* Ba2Ni4Ga3Sn in P-4m2: DFT-r2SCAN bandwidth of hyperbolic dispersion 0.00 eV, average interband dielectric loss factor ε″ over the 800–2500 nm band 38